Computed values

Compound  Space group  System  Theory  ⟨δ⟩ relative to NpAl2 [mm/s]
LiNpO6P  #2  237Np Mössbauer parameters  r2SCAN  -50